## NpMgCsF6 [No. 74]
r2SCAN+U results
total magnetization per formula unit: 0.00 Bohr magnetons

## MnAg2SeO6 [No. 146]
HSE06 hybrid DFT results
remark: another spin order may be lower
total spin moment per formula unit: 3.0 μB

## Ti5Mo3 [Pmm2]
r2SCAN meta-GGA results
total magnetic moment per formula unit: 0.00 μB

## Ge3TeSe2 [No. 156]
rev-vdW-DF2 results
magnetic moment: 0.00 μB/formula unit

## PtIrBaO6 [No. 149]
r2SCAN meta-GGA results
remark: other calculations of this phase find no net moment
magnetic moment per formula unit: 3.00 μB

## Ga2PdO5 [No. 15]
r2SCAN meta-GGA results
magnetic moment: 0.00 μB/formula unit

## Ba16HfZr3Ti12O48 [I4mm]
HSE06 hybrid DFT results
total magnetic moment: 0.00 μB per formula unit

## Hf6C5O [C2/m]
r2SCAN meta-GGA results
magnetic moment: 0.00 μB per formula unit

## Rb7Sc15S18 [R-3]
r2SCAN+rVV10 results
net magnetic moment: 0.00 μB per formula unit

## CoCu2Ba2O2S2 [No. 139]
r2SCAN meta-GGA results
remark: other calculations of this phase find no net moment
total spin moment: 2.60 μB per formula unit

## CoLuSi [No. 129]
r2SCAN meta-GGA results
total spin moment: 0.00 μB per formula unit

## Ni5Sr3Li2N4 [No. 71]
r2SCAN meta-GGA results
remark: the magnetic order is undecided
total magnetic moment: 1.56 μB per formula unit